First-principles data

* MgRhSeCl3 [P21/m]: r²SCAN+rVV10 holes' distance to the next band at their edge 0.68 eV, electrons' least distance to the next band, among the states near their edge 0.29 eV, holes' least distance to the next band, among the states near their edge 0.60 eV, electron mass in the lightest direction within the layers 0.52 mₑ, ratio of the heaviest to the lightest electron mass within the layers 95.3
* V₂MgAg₂BaO₈ [No. 147]: r²SCAN holes' distance to the next band at their edge 0.05 eV, electrons' least distance to the next band, among the states near their edge 0.00 eV, holes' least distance to the next band, among the states near their edge 0.00 eV